Computed values

When FrPaBr₆ (R3̄m, rhombohedral) is calculated with r2SCAN+rVV10, the unit cell volume (hexagonal axes) is 985.9 Å³ and the number of atoms in the cell is 24. We ran SevenNet-l3i5 (machine-learned potential) on RuPdAl2 (Fm-3m) and found that its unit cell volume (Z = 4) is 222.3 Å³. When In2Al3As5 (Cm) is calculated with HSE06, the unit cell volume is 499.4 Å³ and the number of atoms in the cell is 20. We ran SevenNet-0 (machine-learned potential) on Y2AsP (P4/mmm) and found that its unit cell volume is 96.16 Å³, its number of formula units Z is 1 and its volume per atom is 24.04 Å³.